trigonal YSiTe₃ in #162
functional: HSE06 + spin-orbit coupling
conductivity-to-relaxation-time ratio (undoped, a direction, 600 K): 7.6e-05 ×10¹⁸ per Ω m s
conductivity-to-relaxation-time ratio (undoped, a direction, 900 K): 0.0071 ×10¹⁸ per Ω m s
undoped electrical conductivity over relaxation time along the c axis at 600 K: 2.7e-05 ×10¹⁸ per Ω m s
undoped electrical conductivity over relaxation time along the c axis at 900 K: 0.0025 ×10¹⁸ per Ω m s

F-43m BP(100) on Pnma GeS(100)
functional: r²SCAN+rVV10 with HSE06 band edges
valence band lineup (BP measured from GeS): 0.186 eV
conduction band lineup (BP measured from GeS): 0.447 eV

monoclinic Ni₂PtS₆ in #12, T = 300 K
functional: r²SCAN+rVV10
lattice contribution to the thermal conductivity: 50 W m⁻¹ K⁻¹
κL (isotopically pure): 52 W m⁻¹ K⁻¹
lattice thermal conductivity at a crystallite size of 100 nm: 20 W m⁻¹ K⁻¹
lattice component of thermal diffusivity: 25 mm²/s
volumetric specific heat at constant volume: 2.00 MJ/(m³ K)
mode-heat-capacity-weighted average anharmonic linewidth as a percentage of frequency: 0.27

orthorhombic LaRh₃BP in #63
functional: r2SCAN meta-GGA
L*: 74
a*: 0.00
b* value: 2
C*: 3

LaSc4 in I4/m
functional: r2SCAN meta-GGA
ρλ figure of merit along the worst transport axis: 19.8 ×10⁻¹⁶ Ω m²

β-gallium(III) oxide, (F_O + Cl_O) complex
functional: r2SCAN meta-GGA
binding energy of the complex (isolated defects minus complex) for Cl_O[+] + F_O[+] → (Cl_O-F_O)[2+]: -0.22 eV

tetragonal LaBi₂O₄At in #123
functional: r2SCAN meta-GGA
basal-plane hole effective mass: 0.38 m0

triclinic NH₄FeBr₃ in #1
functional: r²SCAN+U+rVV10
modulus of elasticity in shear: 6.7 GPa
elastic modulus (E): 18.0 GPa
Poisson ratio (ν): 0.34
ρ: 3.52 g/cm^3
hydrostatic bulk modulus: 18.2 GPa
Ranganathan–Ostoja-Starzewski anisotropy index: 2.3